PET-OMAD-S (machine-learned potential) predicts that Mg2HgTe3 in #44 has a unit cell volume (Z = 2) of 404.8 Å³.
r2SCAN predicts that Ga7AuBa2 in #115 has a unit cell volume (Z = 1) of 224.8 Å³.
r2SCAN gives Bi4Ag3O12 in #204 a unit cell volume of 555.6 Å³, a number of atoms in the cell of 38 and a volume per atom of 14.62 Å³.
MACE-MPA-0 (machine-learned potential) gives SnSc2PbO6 in #155 a unit cell volume (hexagonal axes, Z = 3) of 406.3 Å³.